We ran r²SCAN on Sr4LaO(BO3)3 [#8] and found that its m_e* is 0.61 m_0. When Sc2IrPtGa4 [#38] is calculated with r²SCAN, the Sc 3d contribution to N(E_F) in states per eV per Sc atom is 0.81, the Ir 5d contribution to N(E_F) in states per eV per Ir atom is 0.45, the Pt 5d contribution to N(E_F) in states per eV per Pt atom is 0.21, the Ga 4s contribution to N(E_F) in states per eV per Ga atom is 0.032 and the Ga 4p contribution to N(E_F) in states per eV per Ga atom is 0.31. When NaNiIO6 [#149] is calculated with r²SCAN, the electron Fröhlich coupling constant is 2.99, the electron-polaron binding energy E_b is 168 meV, the effective mass of the electron polaron is 7.1 m_0, the valence-band Fröhlich constant is 3.37, the binding energy E_pol of a hole polaron is 190 meV and the effective mass of the hole polaron is 10 m_0. When Cu2Pt3O8 [#12] is calculated with r2SCAN+U, the absolute value of the spin moment μ_S at the Cu site (SOC included) is 0.67 Bohr magnetons. When Hg2CdSe2S [#36] is calculated with r2SCAN+rVV10, the density ρ is 7.05 g cm⁻³, the energy relative to the most stable decomposition products is 39 meV per atom and the cohesive energy E_c is 2.27 eV atom⁻¹. We ran PET-OMat-S (machine-learned potential) on Nb2Ni [#69] and found that its volume is 15.7 Å³ per atom. We ran r²SCAN on ZrCu2Si2 [#139] and found that its compression modulus is 155 GPa. We ran r2SCAN+U on MnP3O9 [#9] and found that its elastic stiffness constant C11 is 138 GPa, its elastic stiffness constant C12 is 26.0 GPa, its elastic stiffness constant C13 is 13.4 GPa, its elastic stiffness constant C22 is 116 GPa, its elastic stiffness constant C23 is 37.2 GPa and its elastic stiffness constant C33 is 81.7 GPa. We ran r2SCAN+rVV10 with HSE06 band edges on the tetragonal AlGaAs2(112) [zincblende (110)]/tetragonal CuGaSe2(110) heterojunction, coincidence cell 2 (remark: not checked against measurements) and found that its valence band offset ΔE_v (positive if lower in CuGaSe2) is 0.13 eV and its conduction band offset ΔE_c (positive if lower in CuGaSe2) is 0.52 eV. When RuCo2Ag [P3m1] (at 6 GPa) is calculated with r²SCAN, the dilatation ΔV/V is -2.947 %. We ran r²SCAN on Y6Ge4SiTe [Pmmn] and found that its volume is 24.3 Å³ per atom. We ran r2SCAN with spin–orbit coupling on positive charge carriers (holes) in CuAlOSe [#129] (remark: The undoped crystal's own electrons and holes change the coefficient by 10 μV/K or more up to 10²¹ per cm³ at 300 K, up to 10²¹ at 600 K and up to 10²¹ at 900 K, and the second set's often at heavier doping and lower temperature too. Those values hang on the overlap, and on giving electrons and holes the same relaxation time. r2SCAN can close a real gap. HSE06 gives these bands no gap) and found that its (S²σ/τ)_max at room temperature is 14 ×10¹⁰ W/(m K² s), its (S²σ/τ)_max at T = 600 K is 32 ×10¹⁰ W/(m K² s) and its (S²σ/τ)_max at T = 900 K is 39 ×10¹⁰ W/(m K² s). We ran r2SCAN+D3(BJ) on orthorhombic CuGeO3 (+0.5% biaxial strain parallel to (001)) (remark: not the ground state) and found that its softest optical mode frequency at q = 0 (negative if unstable) is 53.24 cm-1. We ran r2SCAN+rVV10 on the 2D heterostructure SnSe/SnSe2 (remark: unreliable, as it has next to no gap) and found that its binding energy between the layers is 18.9 meV/Å^2, its vertical distance between the layers is 3.27 Å and its interface dipole is -0.511 eV. We ran r²SCAN on Si 2p core-level photoemission in HfCuSiAs [#129] (reference: silicon, in space group 227) and found that its core-level binding energy referenced to the Fermi level is 98.84 eV, its core-level binding energy shift is 0.05 eV, its ΔBE (initial-state contribution) is 0.41 eV and its core-hole screening contribution to the binding energy shift is -0.37 eV. We ran r2SCAN shifted to the HSE06 gap on Y2CSe [#160] and found that its calculated absorption onset energy minus bandgap is 0.12 eV, its photon energy at which the direct absorption coefficient reaches 10 μm⁻¹ is 1.43 eV, its α_dir(589 nm) is 22 per μm and its ideal solar cell efficiency for a 0.5 μm thick absorber with direct absorption only is 27.5 %. We ran r²SCAN on LiCaBiF6 [P-31c] and found that its Bader volume averaged over Li sites is 3.0 Å^3, its Bader volume averaged over Ca sites is 11.6 Å^3, its Bader volume averaged over Bi sites is 17.7 Å^3 and its Bader volume averaged over F sites is 16.1 Å^3. When La5CoPb3 [P63/mcm] is calculated with r²SCAN, the volume is 32.2 Å³ per atom. We ran r2SCAN+U on CoSi(BO3)2 [#148] and found that its number of 3d electrons per cobalt atom in filled states is 7.2, its occupied Co 3d band centre relative to the VBM is -2.11 eV, its number of 3p electrons per silicon atom in filled states is 1.0, its occupied Si 3p band centre relative to the VBM is -6.46 eV, its number of 2p electrons per boron atom in filled states is 1.0 and its occupied B 2p band centre relative to the VBM is -5.51 eV. We ran r²SCAN on LaRuBN [P4/nmm] and found that its real permittivity ε′ at 633 nm is 0.81 and its ε″(633 nm) is 12. When Y6CuAl5 [#65] is calculated with r²SCAN, the copper electric field gradient (V_zz) is 0.21 ×10²¹ V/m², the η_Q(Cu) is 0.61, the Cu NQCC (absolute value) is 1.12 MHz and the highest pure quadrupole resonance frequency of copper is 0.594 MHz. When Y3Rh2Ga4 [#12] is calculated with r²SCAN, the real permittivity ε′ at 633 nm is -5.5 and the ε″(633 nm) is 17. We ran r2SCAN with HSE06 band edges on substitutional C on the N site (C_N) in chalcopyrite BeGeN2 and found that its luminescence band width at room temperature for capture of an electron by the defect with charge 0 is 0.65 eV. We ran rMGGAC on FrK3Br4 [Cmmm] (on the lattice of FrK3Cl4) and found that its calculated band gap is 5.77 eV.